Simulation summary

ZnCs2F4 (I4/mmm); HSE06; bulk modulus: 29 GPa
Au(001) on Nb2O5(110) (B-type pentoxide structure); r2SCAN+rVV10 (remark: this method failed a lab check: a work of adhesion's change between two substrates); work of separation W_sep: 0.70 J/m²; Wad (capped at 2γ_metal): 0.70 J/m²; Young's contact angle: 120 degrees
Ga2Y4O9 (P2_1/c); r²SCAN; first moment of the normalized yttrium partial phonon density of states: 184 cm^-1; first moment of the normalized gallium partial phonon density of states: 261 cm^-1; first moment of the normalized oxygen partial phonon density of states: 424 cm^-1
Zr5Te4 (I4/m), +3% uniaxial strain along [100], other dimensions held; r²SCAN; mean NN distance: 2.962 Å; min. Te–1NN distance: 2.943 Å; largest Te–ligand distance in the first coordination shell: 3.112 Å
InCo5Ti4 (P4/mmm); r²SCAN; interband contribution to ε2 at 3 eV: 27; interband contribution to ε2 at 5 eV: 10
IrFeHf (Imma); r²SCAN; principal EFG component Vzz at the Fe site: -4.81 ×10²¹ V/m²
GaHgTlCl4 (C2/m); r2SCAN+rVV10; avg. Bader vol. (Tl): 31.7 Å3; avg. Bader vol. (Hg): 41.1 Å3; avg. Bader vol. (Ga): 10.9 Å3; avg. Bader vol. (Cl): 33.6 Å3
Mg2Pd9In (P4/mmm), neutral Mg-on-Pd antisite (site 3 of 4), 24-atom cell, from the pure elements; r²SCAN; formation enthalpy: -0.88 eV
GaSbO4 (P2_1/c), at 600 K; r²SCAN; grain-interior phonon thermal conductivity parallel to a at 100 nm grain size: 6.5 W/(m·K); lattice thermal conductivity along the b axis within a single 100 nm grain: 5.8 W/(m·K); lattice thermal conductivity along the c axis within a single 100 nm grain: 7.3 W/(m·K)
CuCrCaAs2 (I-4m2); r2SCAN+SOC; orbital contribution to the Cu magnetic moment with spins oriented along the c axis: 0.003 Bohr magnetons; orbital moment μL of Cu for spins parallel to the a axis: 0.002 Bohr magnetons
Al3GaO6 (R-3), H in an interstitial position; r2SCAN with HSE06 band edges; (+1/−1) CTL above the VBM: 5.02 eV; (+1/−1) CTL below the CBM: 1.86 eV
MnF3 (P2_1/c); r2SCAN+U; conduction-band effective mass: 2.50 m0
InScMgS4 (Imma), at 300 K; r²SCAN; ω at 50% κph accumulation (100 nm grains): 65 cm^-1; ω at 90% κph accumulation (100 nm grains): 169 cm^-1
IrCuAl2 (Cmme), at 6 GPa; PBEsol; density of electronic states g(E) within roughly 0.2 eV on either side of the Fermi level: 0.079 states/eV per atom
Cr3LiFr2F12 (R-3m); HSE06; maximum magnitude of the atomic-sphere moment μ(Cr): 2.39 Bohr magnetons
YScIn2N4 (I-4m2); LDA; atomic volume: 12.4 A^3/atom